First-principles data

1. MnNbO4 (C2/m): DFT-HSE06 computed band gap 2.1 eV
2. Cs2Pd2Au (R-3m): r2SCAN+rVV10 computed band gap 0.0 eV
3. Mg11ZnSe12 (P3m1): DFT-HSE06 computed band gap 2.9 eV
4. Mg7S2Se3Te2 (R3m), +1% biaxial strain in the (0001) plane: DFT-HSE06 computed band gap 2.3 eV
5. MnZnGa4O8 (F-43m), +2% biaxial strain in the (111) plane, other dimensions held: DFT-HSE06 computed band gap 2.6 eV
6. HfSeS (P-3m1, No. 164), 4/4 superlattice: HSE06+D3(BJ) computed band gap 1.0 eV
7. LuP3O9 (Cc): DFT-HSE06 computed band gap 7.6 eV
8. Hf15SiO32 (P1, No. 1): DFT-r2SCAN computed band gap 4.7 eV